BaAlGe (#187)
functional: r2SCAN
net magnetic moment: 0.00 μB/formula unit

CsY₂CuSe₄ (#63)
functional: r2SCAN+rVV10
magnetic moment per formula unit: 0.00 μB

La6Sc2Mg (C2/m)
functional: r2SCAN
total magnetic moment: 0.00 μB per formula unit

La₂InAs (#63)
functional: r2SCAN
magnetic moment per formula unit: 0.00 μB

AgAs₂P₂Br (#2)
functional: r2SCAN
magnetic moment per formula unit: 0.00 μB

Ba₂ZnO₂Cl₂ (#12)
functional: HSEsol
total spin moment: 0.00 μB/formula unit

LiBePO₄ (#33)
functional: r2SCAN+rVV10
magnetic moment: 0.00 μB/formula unit

Mg2SnSiP4 (I-42m)
functional: r2SCANh
net magnetic moment: 0.00 μB/formula unit

Co2BeGe2 (P-4c2)
functional: r2SCAN
total magnetic moment per formula unit: 0.02 μB

Li₃Al₂H₈(BH₄) (#36)
functional: r2SCAN
total magnetic moment: 0.00 μB/formula unit

ThZr2N4 (Pnma)
functional: r2SCAN
total spin moment per formula unit: 0.00 μB

TlInCl₆ (#149)
functional: r2SCAN+rVV10
magnetic moment: 0.00 μB per formula unit